Crystal  Method  Result
Cu_(1−x)Zr_x (x = 0.1%) with 200 nm crystallites and Σ5(310) grain boundaries  PBE activation and segregation energies in a Korhonen-type stress, solute and void model  log₁₀ of the lifetime τ in hours 6.40
Cu with 0.12% In, 60 nm grains and Σ5(100) twist boundaries  PBE activation and segregation energies in a Korhonen-type stress, solute and void model  log₁₀ of the lifetime τ in hours 2.72
barrier layer of 2 nm TiN whose Σ5(210) grain boundaries are stuffed with chlorine  Ours   (PBE) with saddles  log₁₀ of the lifetime τ in hours 19.8; Cu solution energy 1.90 eV
Cu with 0.155% In, 80 nm grains and Σ5(310) boundaries  PBE activation and segregation energies in a Korhonen-type stress, solute and void model  log₁₀ of the lifetime τ in hours 4.22